Sn$_5$W$_8$O$_{22}$ [#176], element: Sn
functional: r2SCAN, harmonic, at constant volume
harmonic heat capacity C$_V$ at 298 K (r2SCAN): 668 J/(mol K)

nickel monoboride (NiB) [#194]
functional: PBEsol+DMFT
electronic specific heat coefficient: 2.432 mJ/(mol K²)

ZrTaIr$_2$ [#38]
functional: r2SCAN meta-GGA
energy above the convex hull: 38 meV per atom
cohesive energy (E$_{coh}$): 7.76 eV atom⁻¹
electronic density of states at the Fermi level N(E$_F$): 0.56 per eV per atom
band-structure Sommerfeld coefficient γ$_{band}$: 5.32 mJ/(mol K²)
ρ: 15.78 g/cc
E$_{form}$ (SOC): -0.789 eV atom⁻¹

Li$_4$RuPdGa$_2$ [#115]
functional: r2SCAN meta-GGA
energy above the convex hull: 6 meV per atom
cohesive energy (E$_{coh}$): 3.18 eV atom⁻¹
electronic density of states at the Fermi level N(E$_F$): 0.30 per eV per atom
band-structure Sommerfeld coefficient γ$_{band}$: 5.76 mJ/(mol K²)
ρ: 5.77 g/cc

Cu10Sn3 with Ni on 2 of 20 Cu sites and Pb on 2 of 6 Sn sites
functional: r2SCAN meta-GGA
remark: it fails the test of stability
ΔV/V on formation from the elements: -8.88 %
heat of formation (ΔH$_{form}$): 0.0456 eV/atom
E$_{hull}$ (compound itself excluded from the hull): 0.0956 eV/atom

Pd$_3$Bi co-doped with Ag (10 of 24 Pd sites) and Al (2 of 8 Bi sites)
functional: r2SCAN meta-GGA
remark: it fails the test of stability
ΔV/V on formation from the elements: -10.46 %
heat of formation (ΔH$_{form}$): -0.2372 eV/atom
E$_{hull}$ (compound itself excluded from the hull): 0.0613 eV/atom

ScNb3C4 [Cmmm]
functional: r2SCAN meta-GGA
energy above the convex hull: 0.0 meV per atom
cohesive energy (E$_{coh}$): 7.45 eV atom⁻¹
electronic density of states at the Fermi level N(E$_F$): 0.29 per eV per atom
band-structure Sommerfeld coefficient γ$_{band}$: 5.52 mJ/(mol K²)
ρ: 6.74 g/cc

Co$_7$Ir [#139]
functional: PBEsol+DMFT
electronic specific heat coefficient: 338.08 mJ/(mol K²)

CaV$_2$O$_5$ [#59]
functional: r2SCAN+U
C$_V$ at 50 K: 16.0 J/(mol K)
C$_V$ at 100 K: 55.2 J/(mol K)
C$_V$ at 200 K: 114.4 J/(mol K)
C$_V$ at 298 K: 146.4 J/(mol K)
C$_V$ at 600 K: 181.6 J/(mol K)
C$_V$ at 1000 K: 192.8 J/(mol K)

CdZnTe$_2$ [#8]
functional: r2SCAN+rVV10
vibrational contribution to the entropy at 50 K: 35.2 J/(mol K)
vibrational contribution to the entropy at 100 K: 79.6 J/(mol K)
vibrational contribution to the entropy at 200 K: 140.0 J/(mol K)
vibrational contribution to the entropy at 298 K: 178.0 J/(mol K)
vibrational contribution to the entropy at 600 K: 246.8 J/(mol K)
vibrational contribution to the entropy at 1000 K: 297.2 J/(mol K)

La$_3$Ir$_2$Cu$_4$ [#12]
functional: r2SCAN meta-GGA
energy above the convex hull: 44 meV per atom
cohesive energy (E$_{coh}$): 5.02 eV atom⁻¹
electronic density of states at the Fermi level N(E$_F$): 0.47 per eV per atom
band-structure Sommerfeld coefficient γ$_{band}$: 9.99 mJ/(mol K²)
ρ: 9.32 g/cc
E$_{form}$ (SOC): -0.385 eV atom⁻¹

Cu$_4$As [#87]
functional: r2SCAN meta-GGA
energy above the convex hull: 62 meV per atom
cohesive energy (E$_{coh}$): 3.63 eV atom⁻¹
electronic density of states at the Fermi level N(E$_F$): 0.30 per eV per atom
band-structure Sommerfeld coefficient γ$_{band}$: 3.55 mJ/(mol K²)
ρ: 8.73 g/cc

LiMnNiGe [#216]
functional: r2SCAN meta-GGA
energy above the convex hull: 8 meV per atom
cohesive energy (E$_{coh}$): 3.68 eV atom⁻¹
electronic density of states at the Fermi level N(E$_F$): 0.17 per eV per atom
band-structure Sommerfeld coefficient γ$_{band}$: 1.60 mJ/(mol K²)
ρ: 6.53 g/cc

Co$_2$AgNi$_5$ [#3], (001) biaxial strain, ε = -0.75%
functional: PBEsol+DMFT
electronic specific heat coefficient: 202.96 mJ/(mol K²)

FeRh$_4$IrPt$_2$ [#10]
functional: r2SCAN meta-GGA
energy above the convex hull: 63 meV per atom
cohesive energy (E$_{coh}$): 5.70 eV atom⁻¹
electronic density of states at the Fermi level N(E$_F$): 0.97 per eV per atom
band-structure Sommerfeld coefficient γ$_{band}$: 18.32 mJ/(mol K²)
ρ: 15.5 g/cc
E$_{form}$ (SOC): -0.084 eV atom⁻¹

Co$_5$PdPt$_6$ [#65]
functional: r2SCAN meta-GGA
energy above the convex hull: 8 meV per atom
cohesive energy (E$_{coh}$): 5.28 eV atom⁻¹
electronic density of states at the Fermi level N(E$_F$): 0.54 per eV per atom
band-structure Sommerfeld coefficient γ$_{band}$: 15.4 mJ/(mol K²)
ρ: 15.8 g/cc
E$_{form}$ (SOC): -0.115 eV atom⁻¹